{"formula": "ordered BeZnSe0.5Te1.5", "sg": "Cm", "xc": "r2SCAN", "lowest optical phonon at the zone centre (negative if imaginary) [cm⁻¹]": 52.66, "mean electronic relative permittivity": 7.102, "long-wavelength refractive index (mean over directions)": 2.665}